{"formula": "barium platinum zirconium oxide (Ba2PtZrO6)", "sg": "#225", "case": "at T = 600 K", "xc": "DFT (r2SCAN)", "cubic anharmonicity of the forces at classical thermal amplitudes as a percentage of the harmonic term": 20, "percentage contribution of four-phonon processes to the scattering of heat-carrying phonons": 10, "percentage of lattice thermal conductivity from wave-like tunnelling": 10}
{"formula": "manganese indium tantalum oxide (Mn2InTaO6)", "sg": "#146", "case": "at T = 300 K", "xc": "r2SCAN+U", "cubic anharmonicity of the forces at classical thermal amplitudes as a percentage of the harmonic term": 16, "percentage contribution of four-phonon processes to the scattering of heat-carrying phonons": 8, "percentage of lattice thermal conductivity from wave-like tunnelling": 8}
{"formula": "manganese selenogallate (MnGa2Se4)", "sg": "#121", "case": "at T = 600 K", "xc": "DFT (r2SCAN)", "cubic anharmonicity of the forces at classical thermal amplitudes as a percentage of the harmonic term": 27, "percentage contribution of four-phonon processes to the scattering of heat-carrying phonons": 17, "percentage of lattice thermal conductivity from wave-like tunnelling": 3}
{"formula": "Rb4 Si1 Te4", "sg": "#137", "case": "at T = 300 K", "xc": "r2SCAN+rVV10", "cubic anharmonicity of the forces at classical thermal amplitudes as a percentage of the harmonic term": 25, "percentage contribution of four-phonon processes to the scattering of heat-carrying phonons": 10, "percentage of lattice thermal conductivity from wave-like tunnelling": 18}
{"formula": "indium iridium oxide (InIrO4)", "sg": "#13", "case": "at T = 300 K", "xc": "DFT (r2SCAN)", "cubic anharmonicity of the forces at classical thermal amplitudes as a percentage of the harmonic term": 15, "percentage contribution of four-phonon processes to the scattering of heat-carrying phonons": 4, "percentage of lattice thermal conductivity from wave-like tunnelling": 2}
{"formula": "tribarium silicate (Ba3SiO5)", "sg": "#140", "case": "at T = 300 K", "xc": "DFT (r2SCAN)", "cubic anharmonicity of the forces at classical thermal amplitudes as a percentage of the harmonic term": 16}
{"formula": "disodium telluride (Na2Te)", "sg": "#225", "case": "at T = 300 K", "xc": "r2SCAN+rVV10", "cubic anharmonicity of the forces at classical thermal amplitudes as a percentage of the harmonic term": 29, "percentage contribution of four-phonon processes to the scattering of heat-carrying phonons": 12, "percentage of lattice thermal conductivity from wave-like tunnelling": 2}
{"formula": "sodium platinum carbide (Na2PtC2)", "sg": "#164", "case": "at T = 300 K", "xc": "DFT (r2SCAN)", "cubic anharmonicity of the forces at classical thermal amplitudes as a percentage of the harmonic term": 17, "percentage contribution of four-phonon processes to the scattering of heat-carrying phonons": 18, "percentage of lattice thermal conductivity from wave-like tunnelling": 2}
{"formula": "potassium yttrium sulfide (KYS2)", "sg": "#166", "case": "at T = 600 K", "xc": "r2SCAN+rVV10", "cubic anharmonicity of the forces at classical thermal amplitudes as a percentage of the harmonic term": 27, "percentage contribution of four-phonon processes to the scattering of heat-carrying phonons": 14, "percentage of lattice thermal conductivity from wave-like tunnelling": 5}
{"formula": "bismuth manganese telluride (Bi6MnTe10)", "sg": "#166", "case": "at T = 300 K", "xc": "r2SCAN+rVV10", "cubic anharmonicity of the forces at classical thermal amplitudes as a percentage of the harmonic term": 22, "percentage contribution of four-phonon processes to the scattering of heat-carrying phonons": 8, "percentage of lattice thermal conductivity from wave-like tunnelling": 17}
{"formula": "NiCr2Se4", "sg": "C2/m", "case": "at 300 K", "xc": "DFT (r2SCAN)", "cubic anharmonicity of the forces at classical thermal amplitudes as a percentage of the harmonic term": 18, "percentage contribution of four-phonon processes to the scattering of heat-carrying phonons": 8, "percentage of lattice thermal conductivity from wave-like tunnelling": 3}
{"formula": "zinc selenogallate (ZnGa2Se4)", "sg": "#111", "case": "at T = 300 K", "xc": "DFT (r2SCAN)", "cubic anharmonicity of the forces at classical thermal amplitudes as a percentage of the harmonic term": 18, "percentage contribution of four-phonon processes to the scattering of heat-carrying phonons": 9, "percentage of lattice thermal conductivity from wave-like tunnelling": 1}
{"formula": "Co1 Fe1 Ge2 O6", "sg": "#15", "case": "at T = 300 K", "xc": "r2SCAN+U", "cubic anharmonicity of the forces at classical thermal amplitudes as a percentage of the harmonic term": 16, "percentage contribution of four-phonon processes to the scattering of heat-carrying phonons": 4, "percentage of lattice thermal conductivity from wave-like tunnelling": 6}
{"formula": "uranium vanadium oxide (UVO5)", "sg": "#57", "case": "at T = 600 K", "xc": "r2SCAN+U", "cubic anharmonicity of the forces at classical thermal amplitudes as a percentage of the harmonic term": 20, "percentage contribution of four-phonon processes to the scattering of heat-carrying phonons": 14, "percentage of lattice thermal conductivity from wave-like tunnelling": 23}
{"formula": "ZnSiN2", "sg": "I-42d", "case": "at 300 K", "xc": "DFT (r2SCAN)", "cubic anharmonicity of the forces at classical thermal amplitudes as a percentage of the harmonic term": 13, "percentage contribution of four-phonon processes to the scattering of heat-carrying phonons": 4, "percentage of lattice thermal conductivity from wave-like tunnelling": 0.00}
{"formula": "Rb2LiCoH6", "sg": "P-3m1", "case": "at 300 K", "xc": "DFT (r2SCAN)", "cubic anharmonicity of the forces at classical thermal amplitudes as a percentage of the harmonic term": 20}
{"formula": "CoAuO2", "sg": "R-3m", "case": "at 300 K", "xc": "r2SCAN+U", "cubic anharmonicity of the forces at classical thermal amplitudes as a percentage of the harmonic term": 13, "percentage contribution of four-phonon processes to the scattering of heat-carrying phonons": 10, "percentage of lattice thermal conductivity from wave-like tunnelling": 0.00}
{"formula": "As2 Cu2 Se5", "sg": "#12", "case": "at T = 300 K", "xc": "r2SCAN+rVV10", "cubic anharmonicity of the forces at classical thermal amplitudes as a percentage of the harmonic term": 21, "percentage contribution of four-phonon processes to the scattering of heat-carrying phonons": 15, "percentage of lattice thermal conductivity from wave-like tunnelling": 14}
{"formula": "barium bismuth ruthenium oxide (BaBiRuO6)", "sg": "#149", "case": "at T = 300 K", "xc": "DFT (r2SCAN)", "cubic anharmonicity of the forces at classical thermal amplitudes as a percentage of the harmonic term": 15, "percentage contribution of four-phonon processes to the scattering of heat-carrying phonons": 7, "percentage of lattice thermal conductivity from wave-like tunnelling": 4}
{"formula": "praseodymium orthoborate (PrBO3)", "sg": "#62", "case": "at T = 300 K", "xc": "DFT (r2SCAN)", "cubic anharmonicity of the forces at classical thermal amplitudes as a percentage of the harmonic term": 14, "percentage contribution of four-phonon processes to the scattering of heat-carrying phonons": 6, "percentage of lattice thermal conductivity from wave-like tunnelling": 8}
{"formula": "scandium sesquisulfide (Sc2S3)", "sg": "#12", "case": "at T = 600 K", "xc": "DFT (r2SCAN)", "cubic anharmonicity of the forces at classical thermal amplitudes as a percentage of the harmonic term": 24, "percentage contribution of four-phonon processes to the scattering of heat-carrying phonons": 8, "percentage of lattice thermal conductivity from wave-like tunnelling": 13}
{"formula": "B6 Mn1 O18 Sr6 Y1", "sg": "#2", "case": "at T = 600 K", "xc": "r2SCAN+U", "cubic anharmonicity of the forces at classical thermal amplitudes as a percentage of the harmonic term": 20, "percentage contribution of four-phonon processes to the scattering of heat-carrying phonons": 15, "percentage of lattice thermal conductivity from wave-like tunnelling": 43}
{"formula": "Cr1 Ge1 Mn1 O6", "sg": "#102", "case": "at T = 600 K", "xc": "r2SCAN+U", "cubic anharmonicity of the forces at classical thermal amplitudes as a percentage of the harmonic term": 17, "percentage contribution of four-phonon processes to the scattering of heat-carrying phonons": 5, "percentage of lattice thermal conductivity from wave-like tunnelling": 9}
{"formula": "strontium scandate (SrSc2O4)", "sg": "#63", "case": "at T = 600 K", "xc": "DFT (r2SCAN)", "cubic anharmonicity of the forces at classical thermal amplitudes as a percentage of the harmonic term": 20, "percentage contribution of four-phonon processes to the scattering of heat-carrying phonons": 10, "percentage of lattice thermal conductivity from wave-like tunnelling": 15}
{"formula": "potassium cuprate(III) (KCuO2)", "sg": "#63", "case": "at T = 600 K", "xc": "DFT (r2SCAN)", "cubic anharmonicity of the forces at classical thermal amplitudes as a percentage of the harmonic term": 23, "percentage contribution of four-phonon processes to the scattering of heat-carrying phonons": 27, "percentage of lattice thermal conductivity from wave-like tunnelling": 11}
{"formula": "barium iron ruthenium oxide (Ba2FeRuO6)", "sg": "#225", "case": "at T = 600 K", "xc": "r2SCAN+U", "cubic anharmonicity of the forces at classical thermal amplitudes as a percentage of the harmonic term": 23, "percentage contribution of four-phonon processes to the scattering of heat-carrying phonons": 12, "percentage of lattice thermal conductivity from wave-like tunnelling": 18}
{"formula": "Ge1 Mn2 Se4", "sg": "#121", "case": "at T = 300 K", "xc": "r2SCAN+rVV10", "cubic anharmonicity of the forces at classical thermal amplitudes as a percentage of the harmonic term": 20, "percentage contribution of four-phonon processes to the scattering of heat-carrying phonons": 16, "percentage of lattice thermal conductivity from wave-like tunnelling": 2}
{"formula": "calcium orthoplumbate (Ca2PbO4)", "sg": "#55", "case": "at T = 600 K", "xc": "DFT (r2SCAN)", "cubic anharmonicity of the forces at classical thermal amplitudes as a percentage of the harmonic term": 25, "percentage contribution of four-phonon processes to the scattering of heat-carrying phonons": 12, "percentage of lattice thermal conductivity from wave-like tunnelling": 13}
{"formula": "bismuth zirconium oxide (BiZrO4)", "sg": "#2", "case": "at T = 600 K", "xc": "DFT (r2SCAN)", "cubic anharmonicity of the forces at classical thermal amplitudes as a percentage of the harmonic term": 20, "percentage contribution of four-phonon processes to the scattering of heat-carrying phonons": 13, "percentage of lattice thermal conductivity from wave-like tunnelling": 48}
{"formula": "SrCrP2O7", "sg": "P21/c", "case": "at 300 K", "xc": "r2SCAN+U", "cubic anharmonicity of the forces at classical thermal amplitudes as a percentage of the harmonic term": 13, "percentage contribution of four-phonon processes to the scattering of heat-carrying phonons": 8, "percentage of lattice thermal conductivity from wave-like tunnelling": 17}
{"formula": "Zr3Ni4Bi4 intermetallic", "sg": "#121", "case": "at T = 300 K", "xc": "DFT (r2SCAN)", "cubic anharmonicity of the forces at classical thermal amplitudes as a percentage of the harmonic term": 14, "percentage contribution of four-phonon processes to the scattering of heat-carrying phonons": 3, "percentage of lattice thermal conductivity from wave-like tunnelling": 2}
{"formula": "magnesium mercury selenide (MgHgSe2)", "sg": "#156", "case": "at T = 300 K", "xc": "r2SCAN+rVV10", "cubic anharmonicity of the forces at classical thermal amplitudes as a percentage of the harmonic term": 27, "percentage contribution of four-phonon processes to the scattering of heat-carrying phonons": 37, "percentage of lattice thermal conductivity from wave-like tunnelling": 5}